DFT results

Compound	Space group	Theory	Remark	Result
YScO3	Ibca	r²SCAN	-	total spin moment per formula unit 0.00 μB
LaCoSb2	P4/nmm	PBEsol	the magnetic order is undecided	total magnetization 0.00 μB per formula unit
FeN2	Pnnm	HSE06	-	total magnetic moment per formula unit 0.00 μB
half-Heusler HoAuPb	-	HSE06	other calculations of this phase find no net moment	total magnetic moment 3.43 μB per formula unit
Rb4OsO4	C2/m	PBEsol+SOC	other calculations of this phase find no net moment	net moment per formula unit 1.88 μB
Li4Mo5F19	C2/m	r2SCAN+U	the magnetic order is undecided	total spin moment 0.00 μB per formula unit
CuBr2	C2/m	r2SCAN+rVV10	-	total spin moment 0.00 μB per formula unit
stannite Cu2ZnGeTe4	-	r2SCAN+rVV10	-	total spin moment 0.00 μB per formula unit
elpasolite Rb2NaYF6	-	r²SCAN	-	magnetic moment per formula unit 0.00 μB
Eu4PtPd	C2/m	HSE06	another spin order may be lower	net moment per formula unit 28.39 μB
Pd6Sn2B	Fm-3m	r²SCAN	-	magnetic moment 0.00 μB per formula unit
Cu2S	C2/c	r²SCAN	-	total magnetic moment per formula unit 0.00 Bohr magnetons
NaY6Zr2N9	R3m	r²SCAN	-	magnetic moment 0.00 μB/formula unit
ullmannite-type IrSbSe	P213	r2SCAN+rVV10	-	total spin moment 0.00 μB/formula unit
Co2Cu2Al	I4/mmm	SCAN	another spin order may be lower	net magnetic moment 2.90 μB/formula unit
NaAlTe2	I-4m2	r2SCAN+rVV10	-	magnetic moment 0.00 μB/formula unit
Ca2Au3As	Cmce	r²SCAN	-	total magnetic moment per formula unit 0.00 Bohr magnetons
CoPd7	Fm-3m	PBEsol+SOC	doubtful	total magnetization 3.89 μB per formula unit
gamma-MnSe	-	r²SCAN	-	magnetic moment 0.00 μB/formula unit
ZnGe2Se3	R3m	r2SCAN+rVV10	-	magnetic moment per formula unit 0.00 μB
YCrSbO6	Cc	r2SCAN+U	-	magnetic moment 2.00 μB per formula unit
Sc4PdTe	P21/m	r²SCAN	-	total spin moment 0.00 μB per formula unit
TbPd4Au3	I4/mmm	r²SCAN	4f moments left out	total magnetic moment 0.00 μB per formula unit
V2Pd3Au3	Fmmm	HSEsol	another spin order may be lower	net magnetic moment 5.52 μB/formula unit